Simulation summary

Calculations on Mg₂ZnTe₃ (magnesium zinc telluride) (space group Cc, No. 9) (gap: own, wavelength: 589, thickness: 500) with r2SCAN with independent particles and HSE06's gap, at 589 nm yield a refractive index at 589 nm (for photon energies below the direct gap) of 2.59 and a birefringence at 589 nm (if below the direct band gap) of 0.012.